WC-type MoN (P-6m2)
functional: DFT (PBEsol)
cell volume V: 19.80 Å³
number of formula units Z: 1